Computed values

[PBEsol] HfZrO4 (No. 109): cell volume V (24 atoms) = 300.8 Å³
[PBEsol] Na2S (No. 194): cell volume V = 120.3 Å³, number of formula units Z = 2
[r²SCAN] TlCdBr3 (Pnma): cell volume V (Z = 4) = 612.3 Å³
[r²SCAN] ScIr3B3 (P63/m): cell volume V = 170.4 Å³, number of atoms in the cell = 14, volume per atom = 12.17 Å³
[r²SCAN] LuMn2Ge2 (No. 139): cell volume V (Z = 2) = 172.5 Å³
[HSE06+D3(BJ)] C4H9Sb7 (No. 11) (remark: doubtful: the cells may differ in a second way, such as a distortion that only some of them made, so their differences needn't come from the stated change): cell volume V (40 atoms) = 674.5 Å³
[HSE06] Ta2CoRu5 (No. 139): cell volume V = 222.6 Å³, number of atoms in the cell = 16
[LDA] anatase-type ZrO2 (I41/amd): cell volume V = 166.7 Å³, number of atoms in the cell = 12
[HSE06] LaYAuZn (F-43m): cell volume V = 403.8 Å³, number of atoms in the cell = 16
[r²SCAN] LiZn2SnO4 (No. 121): cell volume V (Z = 2) = 202.1 Å³
[PBE] double perovskite LiBa2IO6: cell volume V = 567.6 Å³, number of atoms in the cell = 40, volume per atom = 14.19 Å³
[PBEsol] Ba3BeN2O (No. 123): cell volume V (7 atoms) = 140.2 Å³
[MACE-MPA-0+D3(BJ) (machine-learned potential)] Cd4SnTe5 (No. 160): cell volume V (hexagonal axes) = 1113 Å³, number of atoms in the cell = 30
[r²SCAN] CoNi5 (No. 123): cell volume V = 63.24 Å³, number of formula units Z = 1
[HSE06] PbHf2O5 (No. 38): cell volume V (16 atoms) = 226.6 Å³
[r2SCAN+rVV10] Y2BiS (No. 166): cell volume V (hexagonal axes) = 308.5 Å³, number of formula units Z = 3